Computed values

| Compound | Space group | Theory | Absorption of a small sphere in water (400 to 700 nm) [μm²/μm³] | Absorption of a small sphere in water (700 to 1350 nm) [μm²/μm³] |
|---|---|---|---|---|
| La3In2Al4 | C2/m | r2SCAN | 15 | 5.5 |
| intermetallic CsTlPbBi$_{2}$ | I$\bar{4}$m2, No. 119 | r2SCAN+rVV10 | 13 | 5.5 |
| face-centered cubic tin | - | r2SCAN | 4.6 | 1.5 |
| Ru$_{2}$SrGe$_{2}$B | P4/mmm, No. 123 | r2SCAN | 13 | 5.4 |
| Y6AsP3S2 | C2/m | r2SCAN | 9.1 | 20 |
| intermetallic La$_{2}$Pt$_{4}$CuZn$_{3}$ | P$\bar{4}$m2, No. 115 | r2SCAN | 18 | 5.1 |
| Sn$_{3}$P$_{2}$Se$_{6}$ | P$\bar{3}$, No. 147 | r2SCAN+rVV10 | 7.8 | 2.8 |
| intermetallic Pd$_{3}$Au$_{3}$Ga$_{2}$ | P$\bar{6}$2m, No. 189 | r2SCAN | 22 | 5.4 |